First-principles data

crystal  space group  case  theory  result
ZrHf2S6  C2/m, no. 12  freestanding sheet, 2 monolayers  PBE+D3(BJ)  cleavage energy E_cl 0.41 J/m2
Sr2CaMoO6  P21/c  -  DFT-PBE  net magnetization 0.00 μ_B/atom